First-principles data

## CoNiRh₂ (P4/mmm)
DFT (r2SCAN) results
energy above hull: 16 meV/atom
cohesive energy: 5.06 eV/atom
states at Fermi level: 0.78 per eV per atom
unenhanced Sommerfeld coefficient: 7.32 mJ/(mol K²)
density: 10.66 g/cm³

## Ba₂MgPd₄Bi₃ (P-4m2)
r2SCAN+rVV10 results
energy above hull: 54 meV/atom
cohesive energy: 3.87 eV/atom
states at Fermi level: 0.48 per eV per atom
unenhanced Sommerfeld coefficient: 11.4 mJ/(mol K²)
density: 8.90 g/cm³
formation energy with spin-orbit coupling: -0.664 eV/atom

## YCu₄Ge₂ (P4₂/mnm)
DFT (r2SCAN) results
energy above hull: 42 meV/atom
cohesive energy: 4.27 eV/atom
states at Fermi level: 0.39 per eV per atom
unenhanced Sommerfeld coefficient: 6.44 mJ/(mol K²)
density: 7.68 g/cm³

## rock-salt hafnium mononitride (HfN) (Fm-3m)
PBEsol, harmonic results
ratio of the lowest phonon gap's upper edge to its lower (1 if there is no gap) by PBEsol: 2.73
zero-point energy by PBEsol: 60.0 meV per atom
vibrational entropy at 298 K by PBEsol: 44.8 J/(mol K)
observed: standard entropy = 45.2 J/(mol K) (cubic, 298 K)

## Ba₂Zn₂AsPO (Cm)
DFT (r2SCAN) results
vibrational entropy (50 K): 32.2 J/(mol K)
vibrational entropy (100 K): 93.1 J/(mol K)
vibrational entropy (200 K): 187.6 J/(mol K)
vibrational entropy (298 K): 251.3 J/(mol K)
vibrational entropy (600 K): 369.6 J/(mol K)
vibrational entropy (1000 K): 457.8 J/(mol K)

## Y2Al2SnSi (Amm2)
DFT (r2SCAN) results
energy above hull: 49 meV/atom
cohesive energy: 4.48 eV/atom
states at Fermi level: 0.28 per eV per atom
unenhanced Sommerfeld coefficient: 3.90 mJ/(mol K²)
density: 4.85 g/cm³
formation energy with spin-orbit coupling: -0.591 eV/atom

## Li₃U₃VSe₈ (R-3m)
DFT (r2SCAN) results
energy above hull: 13 meV/atom
cohesive energy: 4.56 eV/atom
states at Fermi level: 0.25 per eV per atom
unenhanced Sommerfeld coefficient: 8.8 mJ/(mol K²)
density: 6.42 g/cm³
formation energy with spin-orbit coupling: -1.484 eV/atom

## Sc6MgAl2 (P42/mnm)
DFT (r2SCAN) results
energy above hull: 86 meV/atom
cohesive energy: 3.85 eV/atom
states at Fermi level: 0.81 per eV per atom
unenhanced Sommerfeld coefficient: 17.28 mJ/(mol K²)
density: 2.92 g/cm³

## NdNi₅Sn (P6₃/mmc)
DFT (r2SCAN) results
energy above hull: 6 meV/atom
states at Fermi level: 0.67 per eV per atom
unenhanced Sommerfeld coefficient: 10.99 mJ/(mol K²)
density: 9.12 g/cm³
net moment without 4f moments: 0.00 μB per formula unit
formation energy with spin-orbit coupling: -0.293 eV/atom

## CaTiF5 (C2/c)
r2SCAN+U results
isochoric heat capacity (50 K): 30.8 J/(mol K)
isochoric heat capacity (100 K): 75.6 J/(mol K)
isochoric heat capacity (200 K): 126.0 J/(mol K)
isochoric heat capacity (298 K): 147.7 J/(mol K)
isochoric heat capacity (600 K): 166.6 J/(mol K)
isochoric heat capacity (1000 K): 171.5 J/(mol K)

## AgTeSe₂ (I4mm)
DFT (r2SCAN) results
energy above hull: 69 meV/atom
cohesive energy: 2.55 eV/atom
states at Fermi level: 0.30 per eV per atom
unenhanced Sommerfeld coefficient: 2.84 mJ/(mol K²)
density: 6.73 g/cm³
formation energy with spin-orbit coupling: 0.004 eV/atom

## ScCoB₄ (Pbam)
DFT (r2SCAN) results
vibrational entropy (50 K): 1.2 J/(mol K)
vibrational entropy (100 K): 9.0 J/(mol K)
vibrational entropy (200 K): 39.0 J/(mol K)
vibrational entropy (298 K): 70.8 J/(mol K)
vibrational entropy (600 K): 150.0 J/(mol K)
vibrational entropy (1000 K): 220.2 J/(mol K)

## Ba₃FeSb₂O₉ (C2/m)
r2SCAN+U results
energy above hull: 13 meV/atom
states at Fermi level: 0.08 per eV per atom
unenhanced Sommerfeld coefficient: 2.9 mJ/(mol K²)
density: 6.84 g/cm³
formation energy with spin-orbit coupling: -2.389 eV/atom

## YbBi₂O₄ (P2₁/m)
r2SCAN+rVV10 results
energy above hull: 123 meV/atom
cohesive energy: 4.62 eV/atom
states at Fermi level: 0.71 per eV per atom
unenhanced Sommerfeld coefficient: 11.76 mJ/(mol K²)
density: 9.61 g/cm³
formation energy with spin-orbit coupling: -1.856 eV/atom

## Ru₂Rh₉Pt (P4/mmm)
DFT (r2SCAN) results
energy above hull: 14 meV/atom
cohesive energy: 5.60 eV/atom
states at Fermi level: 1.11 per eV per atom
unenhanced Sommerfeld coefficient: 31.6 mJ/(mol K²)
density: 13.26 g/cm³
formation energy with spin-orbit coupling: -0.002 eV/atom

## Co₁₀FeCu (Cm)
PBEsol+DMFT results
electronic heat capacity coefficient γ: 153.5 mJ/(mol K²)